Simulation summary

Formula	Symmetry	System	Theory	Work function φ [eV]
ThSi2	P6/mmm	(20-21) surface	r²SCAN	3.90
Ba3Ga4Si2(20-1)	C2/m	Ba termination above Ga	r²SCAN	2.27
Fe3Ge(100)	Pm-3m	2 Fe termination above FeGe	r²SCAN	4.69
NbSiZr(112)	Pnma	-	r²SCAN	3.94
IrNi5Zn4(101)	P4/mmm	t_film = 10.4 Å	GGA-PBEsol	4.44
BeN4W2(11-20)	R3m	-	r²SCAN	4.14
NiAs-type PdTe(0001)	-	a half-occupied layer of Te termination above Pd	r²SCAN	4.94
GaNY3(110)	Pm-3m	-	r²SCAN	2.69
Nb6Ni7(01-12)	R-3m	-	r²SCAN	4.23
RuOs2O6	Pbcn	(110) surface	r²SCAN	4.67
Cu2Mn(112)	I4/mmm	-	r²SCAN	3.88
CuPt7(100)	Fm-3m	Pt3Cu termination above 4 Pt	r²SCAN	5.49
LaNiSb2	P4/nmm	(001) surface, ending in half a plane of Sb over La	r²SCAN	4.75
Hf3Rh2Zr(110)	P4/mmm	t_film = 6.9 Å	r²SCAN+D3(BJ)+SOC	3.94
GeLaNi2Sb(201)	P4/nmm	non-spin-polarized	r²SCAN	3.49
BiEu2S4(100)	Pnma	S termination above Bi (out of BiS) and S	r²SCAN	5.27
Mo3Ta2V(101)	P4/mmm	t_film = 9.0 Å	HISS+SOC	3.71
NiSiV(001)	Pnma	V termination above Si	r²SCAN	4.19
Ga2Pt2Rh(10-11)	P-3m1	t_film = 8.8 Å	mTASK	4.72
Ti6IrGa	Pm-3	(312) surface	r²SCAN	3.62
Al5Ba3(10-11)	P63/mmc	Al termination above Ba	r²SCAN	1.99
Ge2Nb9S6	P-62m	(10-10) surface	GGA-PBEsol	4.35
AgAuPdSn(11-20)	P3m1	t_film = 6.2 Å	HSE03	4.39
TbV4Fe8	I4/mmm	(100) surface, ending in half a plane of V over Fe	r²SCAN	4.40